Simulation summary

Li3Tl3MgBr8 (space group R-3m)
functional: r2SCAN+SOC
valence-band spin splitting: 0.00 meV
coefficient α of the SOC-induced valence-band spin splitting: 0.00 eV Å
spin-splitting energy ΔE (CB): 0.00 meV
spin-splitting coefficient α for conduction electrons: 0.00 eV Å

LaInF6 (space group Fm-3m, #225)
functional: HSE
calculated band-gap energy: 8.15 eV

Cr3TeI7 (space group P3m1, #156)
functional: r2SCAN+U+rVV10
magnitude of the Cr spin magnetic moment with spin-orbit coupling: 3.29 μB
magnitude of the Te spin magnetic moment with spin-orbit coupling: 0.33 μB
total spin magnetic moment with spin-orbit coupling: 9.07 μB per formula unit

La2MgZnTe5 (space group Cmc21), F on Te's site, site 4a at 0 0.29 0.02
functional: HSE
remark: further charges may be stable
(+1/0) defect level above the top of the valence band: 1.34 eV
(+1/0) defect level below the bottom of the conduction band: 0.04 eV

Sr8RhAu2 (space group C2/m)
functional: r²SCAN
K0: 22 GPa

Cd3(SeO3)2Cl2 (space group C2/m, #12)
functional: r²SCAN
r²SCAN energy gap without spin-orbit interaction: 3.50 eV

Sc3NiCu2 (space group P4/mmm)
functional: GGA-PBEsol
softest optical mode frequency at q = 0 (negative if unstable): 95.84 cm-1
ab-plane electron-phonon resistivity at 300 K: 18.59 μΩ cm
c-axis electron-phonon resistivity at 300 K: 25.84 μΩ cm
electron-phonon coupling strength λ: 0.418
electronic MFP λe (T = 300 K): 4.534 nm

MgCd2Te3 (space group Cmc21, #36), -2.25% axial strain along [001] at fixed cross-section
functional: HSE
calculated minimum direct band gap: 2.220 eV

SmDyNCl3 (space group C2/m, #12)
functional: r2SCAN+rVV10
cell volume per atom: 22.8 Å^3/atom

Li2B4O7 (space group I41cd, #110)
functional: r²SCAN
DOS effective mass md* of the conduction band: 0.68 m_e
Nc at 300 K: 1.4e+19 cm⁻³
E_CB2 − E_CB1: 0.85 eV
effective mass (holes): 8.6 m_e
hole DOS mass mdh: 11 m_e
NV (300 K): 9.6e+20 cm⁻³

Ca3Pt2Ga4 (space group C2/m, #12)
functional: r²SCAN
Fermi-level DOS projected onto Ca 3d orbitals (per eV per Ca atom): 0.38
Fermi-level DOS projected onto Pt 5d orbitals (per eV per Pt atom): 0.23
Fermi-level DOS projected onto Ga 4s orbitals (per eV per Ga atom): 0.046
Fermi-level DOS projected onto Ga 4p orbitals (per eV per Ga atom): 0.57

a-SiB3.6C0.4 (ρ = 2.234 g/cm³)
functional: r2SCAN+rVV10
remark: a learned potential made the glass
Young's modulus of elasticity: 214.969 GPa
average number of nearest neighbors per atom: 5.057
average bond length d_avg: 1.875 Å
formation energy: 0.296 eV/atom
hydrostatic pressure: -7.167 GPa

NaCd2MoF8 (space group Cmmm, #65)
functional: r2SCAN+U
on-site magnetic moment m_Mo: 1.76 μB

RbAgSiH6 (space group P312, #149)
functional: GGA-PBEsol
D_calc: 3.108 g cm⁻³
mean distance to the closest neighbouring atom: 1.795 Å
lattice parameter a: 4.931 Å
lattice parameter c: 5.770 Å
average distance from the H site to the atoms in its nearest-neighbour shell: 1.637 Å

Ni2PtO4 (space group P2221, #17)
functional: a test of r2SCAN+U's magnetic order (no splitting calculated)
remark: not an altermagnet
mean altermagnetic spin-splitting energy calculated with the HSE06 hybrid functional: 0.000 eV

Pt9InAl2 (space group P4/mmm, #123)
functional: r²SCAN
absorption cross section per particle volume (C_abs/V) for a small sphere immersed in water, 400 to 700 nm: 10 μm²/μm³
absorption cross section per particle volume (C_abs/V) for a small sphere immersed in water, 700 to 1350 nm: 3.9 μm²/μm³